{"compound": "YInN2", "space_group": "I4_1/amd", "method": "r2SCAN", "CBM effective mass [mₑ]": 0.20}
{"compound": "Mn13Al4Sb2Si2O28", "space_group": "C2/m", "method": "r2SCAN+U", "total ms (with SOC) [μB per formula unit]": 5.00}